DFT results

## triclinic PbIrO4 (P1)
r2SCAN meta-GGA results
remark: the magnetic order is undecided
magnetic moment: 1.43 μB/formula unit